- scheelite HfGeO4: PET-MAD, Reuss's bound at 300 K, on a structure that the potential relaxed and DFT didn't bulk modulus B0 226 GPa; vs measured: bulk modulus = 242 GPa
- InZn4Ag3Ca2 [P-4m2]: r²SCAN (remark: metallic, and in good metals electrons carry most of the heat) B/G 7.42, longitudinal sound velocity 3.43 km s⁻¹, shear sound velocity 1.16 km s⁻¹, average acoustic velocity 1.32 km s⁻¹, Debye temperature TD 143 K, minimum lattice contribution to the thermal conductivity 0.42 W/mK
- CrMnIrGa [F-43m]: r²SCAN (remark: metallic, and in good metals electrons carry most of the heat) B/G 2.19, longitudinal sound velocity 4.91 km s⁻¹, shear sound velocity 2.61 km s⁻¹, average acoustic velocity 2.92 km s⁻¹, Debye temperature TD 363 K, minimum lattice contribution to the thermal conductivity 0.98 W/mK
- Ti4C2AsS [P-6m2]: r²SCAN elastic shear modulus 125 GPa, Young's modulus 306 GPa, lateral contraction ratio ν 0.22, ρ 5.20 g/cm³, bulk modulus 185 GPa, universal anisotropy index A^U 0.24
- Sr2IrZn3Sn4 [P-4m2]: r²SCAN hyperbolic spectral bandwidth Δ(ħω) 0.00 eV, avg. Im ε_inter for λ from 800 to 2500 nm 30
- MgLi2TiSe4 [I-4]: r²SCAN ⟨ε∞⟩ 4.928, long-wavelength index of refraction (isotropic average) 2.220, optical anisotropy Δn (ne − no) 0.041
- Al5MoTi2 [Pmm2]: HSE06 lowest Γ-point phonon frequency excluding acoustic modes (imaginary reported as negative) 170.7 1/cm
- RhPtCuS4 [Imma], at 300 K: r²SCAN median mean free path Λ of thermal energy carriers 130 nm, v_median of heat-carrying phonons 2.7 km s⁻¹, median lifetime of heat-carrying phonons 46 ps
- PbCN2 [Pnma]: r²SCAN+rVV10 C–N nearest-neighbor distance 1.21 Å, Pb–N nearest-neighbor distance 2.35 Å
- PtRb2Sb [Cmcm]: r²SCAN+rVV10 E_f -0.43 eV atom⁻¹
- SnGe2F6 [C2/c]: r²SCAN+rVV10 and r²SCAN position of the strongest infrared absorption band 330 1/cm, infrared intensity IIR of the strongest IR-active phonon 557 km/mol, total IR intensity 3111 km/mol, highest infrared-active longitudinal optical mode frequency 580 1/cm
- SnCdPb2S4 [P2/m]: SOGGA average volume per atom 23.2 Å^3/atom
- BeKPO4 [Pna2_1], N-on-O substitution, site 4a at 0.25 0.04 0.23: r²SCAN with HSE06 band edges ZPL position for electron capture by a center of charge 0 4.04 eV, structural relaxation energy after a defect of charge 0 captures an electron 1.52 eV, average phonon energy for electron capture in charge state 0 96 meV, Huang–Rhys factor S (lower bound, electron capture, q = 0) 15.7, emission peak energy for radiative electron capture in charge state 0 2.53 eV
- ZrNBr/SiH heterobilayer: r²SCAN+rVV10 with HSE06 band edges conduction-band edge of ZrNBr above that of SiH -1.77 eV
- Heusler AlHfNi2: r²SCAN lightness (L*) 71, CIE 1976 a* coordinate -9, CIE 1976 b* coordinate 6, C* 11
- VSrI4 [P2/m]: DSH maximum atom-resolved spin moment 2.740 μB
- Pd4Ni3Fe2 [C2/m]: r²SCAN + SOC net spin magnetization 0.99 T
- MnBa2Ge2OS6 [P-42_1m]: r²SCAN average volume per atom 25.7 Å^3/atom
- Sn2CSi5 [Cmm2]: SCAN E_f 0.38 eV atom⁻¹
- (010)-oriented ordered Sn0.4Ge0.6Se0.2Te0.8 surface [Imm2], 12.0 Å film: HSE06 theoretical smallest valence-to-conduction band gap at the same k-point 0.385 eV
- Ba6N3Se [P2_1/m]: r²SCAN+rVV10 principal component of the electric field gradient at the selenium site -5.21 ×10²¹ V/m², EFG asymmetry (Se) 0.56
- BeSrKCl5 [C2/c]: r²SCAN+rVV10 shifted to the HSE06 gap long-wavelength refractive index 1.60, high-frequency dielectric constant ε∞ 2.57, 589 nm refractive index 1.62, birefringence in the long-wavelength limit 0.015, optical birefringence at 589 nm 0.016, reciprocal dispersive power 51
- ZnLuCsTeSe2 [Cmcm]: r²SCAN+rVV10 E above hull 27 meV atom⁻¹, cohesive energy per atom 3.97 eV atom⁻¹, ρ 5.73 g/cm³, ΔEf with SOC -1.473 eV atom⁻¹
- glassy B22Fe56P22: r²SCAN (remark: a learned potential made the glass) mass density 6.32 g/cm³
- AlTiLa3S7 [P6_3], Br-on-S substitution (site 3 of 3), 1 in 14: OFR2 electronic DOS in a window of about ±0.4 eV centered on the Fermi energy 0.160 states/eV per atom, total spin moment per cell 4.999 μB, maximum atom-resolved spin moment 1.423 μB
- film of IrO2(101) on rhombohedral LaAlO3(10-11), coincidence cell 3: r²SCAN+rVV10 closest atomic contact across the interface 2.02 Å, interface dipole potential 2.15 eV
- InZnPd [Cmcm]: r²SCAN absolute value of the nuclear quadrupole coupling constant of zinc 25.0 MHz, highest ν_NQR(Zn) 7.36 MHz, principal component of the electric field gradient at the indium site -7.34 ×10²¹ V/m², EFG asymmetry (In) 0.51, absolute value of the nuclear quadrupole coupling constant of indium 137 MHz, highest ν_NQR(In) 22.4 MHz
- Na3Pb2NpS6 [C2/m]: r²SCAN E above hull 17 meV atom⁻¹, cohesive energy per atom 3.83 eV atom⁻¹, ρ 5.21 g/cm³, ΔEf with SOC -1.208 eV atom⁻¹
- Sn5Fe3Mn2Cu10S20 [I222]: r²SCAN theoretical Eg (with SOC) 0.74 eV
- Pt2PdCoO6 [Cmmm]: r²SCAN+U elastic stiffness constant C11 348 GPa, elastic stiffness constant C12 150 GPa, elastic stiffness constant C13 130 GPa, elastic stiffness constant C22 366 GPa, elastic stiffness constant C23 157 GPa, elastic stiffness constant C33 368 GPa
- ordered Sn0.25Si0.25Ge0.5 [P3m1], at 4.5 GPa: MS2 electronic DOS in a window of about ±0.2 eV centered on the Fermi energy 0.058 states/eV per atom
- zircon-type TbPO4, at 300 K: r²SCAN lattice heat conductivity 16 W/mK, κ_lat without phonon-isotope scattering 16 W/mK, lattice contribution to the thermal conductivity with 100 nm grains 8.7 W/mK, lattice thermal diffusivity 7.0 mm²/s, heat capacity at constant volume (Cv) 2.28 MJ/(m³ K), heat-capacity-weighted relative anharmonic linewidth (% of phonon frequency) 1.0